First-principles data

compound  case  method  frequency below which heat is carried (50%) [cm-1]  frequency below which heat is carried (90%) [cm-1]
huntite-type neodymium aluminium borate  at 600 K  r2SCAN  117  320